Simulation summary

crystalline W3Cr on amorphous HfO2 with 7 O/nm² between them by r2SCAN with HSE06 band edges (remark: a learned potential made the glass; doubtful) => p-SBH 3.583 eV
single-layer BiOBr/Bi (0001) interface by r2SCAN+rVV10 with HSE06 band edges (remark: this method failed a lab check: a barrier's change between two contacts, against spectra) => p-SBH 3.42 eV
a-SiO$_2$ covered by Pb$_3$Pt by r2SCAN with HSE06 band edges (remark: a learned potential made the glass; doubtful) => p-SBH 5.43 eV
a-Mg$_{0.5}$P$_{0.5}$O$_{1.07}$N$_{0.46}$ on GaN by r2SCAN with hybrid band edges (remark: a learned potential made the glass) => valence band offset (hole barrier) 0.432 eV
AgTc on amorphous ZrO2 by r2SCAN with HSE06 band edges (remark: a learned potential made the glass; doubtful) => p-SBH 3.85 eV
crystalline HfWN2 on amorphous HfO2 with 7 O/nm² between them by r2SCAN with HSE06 band edges (remark: a learned potential made the glass; doubtful) => p-SBH 3.31 eV
Pd2B on ZnO(0001) by r2SCAN with HSE06 band edges (remark: this method failed its lab check) => p-SBH 2.28 eV
a-HfO$_2$ covered by Ta$_3$Au by r2SCAN with HSE06 band edges (remark: a learned potential made the glass; doubtful) => p-SBH 4.007 eV